Computed values

Calculations on CaV4O6 in Cmcm with r2SCAN meta-GGA yield an energy above the convex hull of 4 meV atom⁻¹, a crystal binding energy relative to isolated atoms of 6.08 eV per atom and a density of 4.97 g/cc. With r2SCAN meta-GGA, we obtain for Nd3BiO4Cl4 in No. 25 (remark: 4f levels left out) an energy above the convex hull of 0.0 meV atom⁻¹, a density of 6.26 g/cc and a spin-orbit-corrected formation energy per atom of -2.873 eV per atom. Calculations on Bi2CuScS5 in No. 36 with r2SCAN meta-GGA yield an energy above the convex hull of 21 meV atom⁻¹, a crystal binding energy relative to isolated atoms of 3.91 eV per atom, a density of 5.52 g/cc and a spin-orbit-corrected formation energy per atom of -0.820 eV per atom. Calculations on K5VI8 in No. 65 with r2SCAN+U+rVV10 yield an energy above the convex hull of 50 meV atom⁻¹, a density of 3.24 g/cc and a spin-orbit-corrected formation energy per atom of -1.314 eV per atom. With r2SCAN+rVV10, we obtain for Na2BaSnS4 in No. 121 an energy above the convex hull of 13 meV atom⁻¹, a crystal binding energy relative to isolated atoms of 3.94 eV per atom, a density of 3.42 g/cc and a spin-orbit-corrected formation energy per atom of -1.403 eV per atom. As measured, Na2BaSnS4 (tetragonal, I-42d) has a density of 3.498 g/cm³ (single crystal, calculated from X-ray cell). With r2SCAN+rVV10, we obtain for Cd3(CO3)(SeO3)(OH)2 in No. 62 an energy above the convex hull of 0.0 meV atom⁻¹, a crystal binding energy relative to isolated atoms of 4.10 eV per atom and a density of 5.28 g/cc. Calculations on CmAt3 in No. 148 with r2SCAN+rVV10 yield an energy above the convex hull of 6 meV atom⁻¹, a density of 7.82 g/cc, a net magnetic moment of 0.00 μB per formula unit and a spin-orbit-corrected formation energy per atom of -1.097 eV per atom. With r2SCAN+U, we obtain for KNiCl3 in No. 194 an energy above the convex hull of 0.0 meV atom⁻¹ and a density of 2.82 g/cc.